Formula	Symmetry	Method	Result
Zr5Fe2	C2/c	r²SCAN	mean spins within spheres (Fe) 0.93 μB
Zr<sub>6</sub>FeIn<sub>2</sub>	P-62m	r²SCAN	mean spins within spheres (Fe) 1.63 μB
Sc<sub>5</sub>Co<sub>2</sub>Zn	I4/mcm	r²SCAN	mean spins within spheres (Co) 0.64 μB